Compound & Space group & Case & Theory & Remark & Result & experiment \\
\hline
In2PAs & R-3m & - & DFT (PBEsol) & - & VRH shear modulus G 28.06 GPa; modulus of elasticity (Hill average) 71.89 GPa; c11 94.68 GPa; c12 35.29 GPa; c13 26.96 GPa; c33 126.5 GPa & - \\
CuHg2AlSe2S2 & Fmm2, no. 42 & - & DFT (PBEsol) & - & VRH shear modulus G 20.70 GPa; modulus of elasticity (Hill average) 56.22 GPa; highest phonon frequency at q = 0 for the cell used in the calculation 390.9 cm-1; mixing energy relative to CuHg2AlS4 and CuHg2AlSe4 in the I-42m structure 6.684 meV per atom; VRH Poisson's ratio 0.358; speed of sound (longitudinal, polycrystalline) 3.817 km s⁻¹ & - \\
Sb2S3 & P21/m & - & MACE-MPA-0 (machine-learned potential) & - & VRH shear modulus G 10.95 GPa; modulus of elasticity (Hill average) 27.88 GPa; VRH Poisson's ratio 0.273; speed of sound (longitudinal, polycrystalline) 3.012 km s⁻¹; transverse sound velocity vt of the polycrystalline aggregate 1.684 km s⁻¹; θD^el 181.2 K & Sb2S3 (phase not stated): Debye temperature = 310 K (80 K) \\
IrCoCuAl & F-43m, no. 216 & - & PET-OMat-S (machine-learned potential) & - & VRH shear modulus G 65.49 GPa; modulus of elasticity (Hill average) 176.0 GPa; c11 219.2 GPa; c12 172.5 GPa; c44 126.6 GPa; VRH Poisson's ratio 0.344 & - \\
Ga4GeBi2Se & I-42m, no. 121 & - & SevenNet-0 (machine-learned potential) & - & VRH shear modulus G 11.49 GPa; modulus of elasticity (Hill average) 31.01 GPa; c11 45.04 GPa; c12 28.42 GPa; c13 27.90 GPa; c33 50.49 GPa & - \\
TaAsO & P21/c, no. 14 & - & SevenNet-0 (machine-learned potential) & doubtful: it relaxed to a cell whose proportions differ from the given one's by over 8% & VRH shear modulus G 26.84 GPa; modulus of elasticity (Hill average) 75.73 GPa; VRH Poisson's ratio 0.410; speed of sound (longitudinal, polycrystalline) 4.307 km s⁻¹; transverse sound velocity vt of the polycrystalline aggregate 1.678 km s⁻¹; θD^el 225.8 K & - \\
CoAg3Cu4 & P2/m, no. 10 & - & SevenNet-0 (machine-learned potential) & - & VRH shear modulus G 32.44 GPa; modulus of elasticity (Hill average) 88.65 GPa; VRH Poisson's ratio 0.366; speed of sound (longitudinal, polycrystalline) 4.073 km s⁻¹; transverse sound velocity vt of the polycrystalline aggregate 1.870 km s⁻¹; θD^el 258.8 K & - \\
CaMnS2O8 & C2/m & - & DFT (PBEsol) & - & VRH shear modulus G 30.81 GPa; modulus of elasticity (Hill average) 78.19 GPa; maximum local spin moment 4.272 Bohr magnetons; VRH Poisson's ratio 0.269; speed of sound (longitudinal, polycrystalline) 5.618 km s⁻¹; transverse sound velocity vt of the polycrystalline aggregate 3.158 km s⁻¹ & - \\
CaInAuAl & Cmc21 & - & PET-OMat-S (machine-learned potential) & - & VRH shear modulus G 29.67 GPa; modulus of elasticity (Hill average) 76.06 GPa; VRH Poisson's ratio 0.282; speed of sound (longitudinal, polycrystalline) 3.719 km s⁻¹; transverse sound velocity vt of the polycrystalline aggregate 2.050 km s⁻¹; θD^el 241.8 K & - \\
Ba2AuN & R-3m, no. 166 & - & DFT (PBEsol) & - & VRH shear modulus G 18.36 GPa; modulus of elasticity (Hill average) 48.18 GPa; c11 60.81 GPa; c12 30.71 GPa; c13 30.67 GPa & - \\
TaTi3O8 & R-3 & - & MACE-MPA-0 (machine-learned potential) & - & VRH shear modulus G 95.65 GPa; modulus of elasticity (Hill average) 252.5 GPa; c11 380.1 GPa; c12 164.5 GPa; c13 192.8 GPa; c33 266.9 GPa & - \\
Mg2Ag3In & Cmmm, no. 65 & - & PET-OMAD-S (machine-learned potential) & - & VRH shear modulus G 20.30 GPa; modulus of elasticity (Hill average) 55.60 GPa; VRH Poisson's ratio 0.370 & - \\
SrMgAg2Ga2 & P-3m1, no. 164 & - & PET-OMat-S (machine-learned potential) & - & VRH shear modulus G 24.07 GPa; modulus of elasticity (Hill average) 61.60 GPa; c11 97.40 GPa; c12 39.41 GPa; c13 23.67 GPa; c33 64.81 GPa & - \\
Cu2Ga2SeSTe2 & C2 & - & DFT (PBEsol) & - & VRH shear modulus G 28.98 GPa; modulus of elasticity (Hill average) 75.72 GPa; highest phonon frequency at q = 0 for the cell used in the calculation 300.7 cm-1; mixing energy relative to CuGaSTe and CuGaSeTe in the I212121 structure -1.935 meV per atom; VRH Poisson's ratio 0.306; speed of sound (longitudinal, polycrystalline) 4.276 km s⁻¹ & - \\
In5Al2P5As2 & Imm2, no. 44 & - & SevenNet-0+D3(BJ) (machine-learned potential) & - & VRH shear modulus G 26.02 GPa; modulus of elasticity (Hill average) 69.15 GPa; VRH Poisson's ratio 0.329; Vickers hardness HV from an empirical formula 3.929 GPa; speed of sound (longitudinal, polycrystalline) 4.761 km s⁻¹; transverse sound velocity vt of the polycrystalline aggregate 2.405 km s⁻¹ & - \\
Au5Ni & P4/mmm & - & EAM (force field) & - & VRH shear modulus G 31.44 GPa; modulus of elasticity (Hill average) 88.54 GPa; c11 213.5 GPa; c12 124.2 GPa; c13 149.9 GPa; c33 171.6 GPa & - \\
Na2MgSiS4 & I-42m, no. 121 & cell parameters taken from Na2MgGeS4 & PET-MAD-S 1.6+D3(BJ) (machine-learned potential) & - & VRH shear modulus G 16.21 GPa; modulus of elasticity (Hill average) 42.02 GPa; c11 51.84 GPa; c12 23.17 GPa; c13 13.87 GPa; c33 115.7 GPa & - \\
RbInBiH & P3m1, no. 156 & - & DFT (r2SCAN) & - & VRH shear modulus G 12.97 GPa; modulus of elasticity (Hill average) 32.14 GPa; c11 54.08 GPa; c12 17.22 GPa; c13 10.48 GPa & - \\
MgCdZn2S4 & Amm2, no. 38 & - & MACE-MPA-0 (machine-learned potential) & - & VRH shear modulus G 23.69 GPa; modulus of elasticity (Hill average) 63.00 GPa; VRH Poisson's ratio 0.330; speed of sound (longitudinal, polycrystalline) 5.033 km s⁻¹; transverse sound velocity vt of the polycrystalline aggregate 2.538 km s⁻¹; θD^el 300.9 K & - \\
HfSc2Ru2Ga & I4/mmm, no. 139 & - & PET-OMAD-S (machine-learned potential) & - & VRH shear modulus G 67.99 GPa; modulus of elasticity (Hill average) 173.9 GPa; highest phonon frequency at q = 0 for the cell used in the calculation 310.4 cm-1; mixing energy relative to Sc3Ru2Ga and Hf3Ru2Ga in the P4/mmm structure -21.16 meV per atom; VRH Poisson's ratio 0.279; speed of sound (longitudinal, polycrystalline) 4.992 km s⁻¹ & - \\
Cu3AgCd2Ge2S4Se4 & C2, no. 5 & - & PET-OMat-S (machine-learned potential) & - & VRH shear modulus G 21.28 GPa; modulus of elasticity (Hill average) 56.89 GPa; highest phonon frequency at q = 0 for the cell used in the calculation 326.5 cm-1; mixing energy relative to Cu2CdGeS2Se2 and Ag2CdGeS2Se2 in the Fmm2 structure 4.959 meV per atom; VRH Poisson's ratio 0.336; speed of sound (longitudinal, polycrystalline) 4.128 km s⁻¹ & - \\
As3InS6 & Cmc21, no. 36 & - & PET-MAD-S 1.6 (machine-learned potential) & - & VRH shear modulus G 5.87 GPa; modulus of elasticity (Hill average) 15.42 GPa; VRH Poisson's ratio 0.314; speed of sound (longitudinal, polycrystalline) 2.511 km s⁻¹; transverse sound velocity vt of the polycrystalline aggregate 1.308 km s⁻¹; θD^el 147.6 K & - \\
Nb2CSb MAX phase & - & - & PET-OMat-S (machine-learned potential) & - & VRH shear modulus G 83.11 GPa; modulus of elasticity (Hill average) 214.2 GPa; c11 265.7 GPa; c12 115.9 GPa; c13 122.7 GPa; c33 264.4 GPa & - \\
Ba4AlInSn2As2 & Pm & - & DFT (PBEsol) & - & VRH shear modulus G 14.17 GPa; modulus of elasticity (Hill average) 35.73 GPa; highest phonon frequency at q = 0 for the cell used in the calculation 363.9 cm-1; mixing energy relative to Ba2AlSnAs and Ba2InSnAs in the P21/m structure 2.466 meV per atom; VRH Poisson's ratio 0.261; speed of sound (longitudinal, polycrystalline) 2.953 km s⁻¹ & - \\
Ca3IrC4 & C2/m & - & MACE-MPA-0 (machine-learned potential) & - & VRH shear modulus G 26.27 GPa; modulus of elasticity (Hill average) 70.79 GPa; VRH Poisson's ratio 0.347; speed of sound (longitudinal, polycrystalline) 4.993 km s⁻¹; transverse sound velocity vt of the polycrystalline aggregate 2.416 km s⁻¹; θD^el 316.7 K & - \\
La4SSe5 & Immm, no. 71 & - & DFT (PBEsol) & - & VRH shear modulus G 21.56 GPa; modulus of elasticity (Hill average) 57.24 GPa; VRH Poisson's ratio 0.328; speed of sound (longitudinal, polycrystalline) 3.951 km s⁻¹; transverse sound velocity vt of the polycrystalline aggregate 2.001 km s⁻¹ & - \\
Ba2ZrS2Se2 & I4/mmm, no. 139 & - & PET-OMat-S (machine-learned potential) & - & VRH shear modulus G 25.21 GPa; modulus of elasticity (Hill average) 64.93 GPa; c11 107.5 GPa; c12 26.96 GPa; c13 25.64 GPa; c33 88.99 GPa & - \\
Nb2Rh2InSb & I-42d, no. 122 & - & PET-OMAD-S (machine-learned potential) & - & VRH shear modulus G 65.85 GPa; modulus of elasticity (Hill average) 172.9 GPa; c11 242.2 GPa; c12 112.5 GPa; c13 108.9 GPa; c33 241.1 GPa & - \\
Sc8ZrN6 & R-3 & - & SevenNet-l3i5 (machine-learned potential) & - & VRH shear modulus G 55.76 GPa; modulus of elasticity (Hill average) 147.4 GPa; c11 264.4 GPa; c12 127.3 GPa; c13 69.32 GPa; c33 204.3 GPa & - \\
Fe3Co2PdNi6 & Pmm2 & - & EAM (force field) & - & VRH shear modulus G 57.71 GPa; modulus of elasticity (Hill average) 153.9 GPa; VRH Poisson's ratio 0.334; speed of sound (longitudinal, polycrystalline) 5.082 km s⁻¹; transverse sound velocity vt of the polycrystalline aggregate 2.540 km s⁻¹; θD^el 375.8 K & - \\
ScBiSe3 & P21/m, no. 11 & - & PET-OMAD-S+D3(BJ) (machine-learned potential) & - & VRH shear modulus G 21.24 GPa; modulus of elasticity (Hill average) 54.93 GPa; VRH Poisson's ratio 0.293; speed of sound (longitudinal, polycrystalline) 3.343 km s⁻¹; transverse sound velocity vt of the polycrystalline aggregate 1.809 km s⁻¹; θD^el 205.2 K & - \\
VMoNi4 & Pmmm, no. 47 & 1/1 SL & PET-OMat-S (machine-learned potential) & - & VRH shear modulus G 91.05 GPa; modulus of elasticity (Hill average) 238.6 GPa; VRH Poisson's ratio 0.310; speed of sound (longitudinal, polycrystalline) 6.099 km s⁻¹; transverse sound velocity vt of the polycrystalline aggregate 3.198 km s⁻¹; θD^el 466.9 K & - \\